DFT results

rhombohedral As₂CaSn₂ (R-3m, rhombohedral) by r2SCAN+rVV10 -> volume-normalised absorption cross-section of a small spherical particle in water over 400–700 nm 5.8 μm²/μm³, volume-normalised absorption cross-section of a small spherical particle in water over 700–1350 nm 2.3 μm²/μm³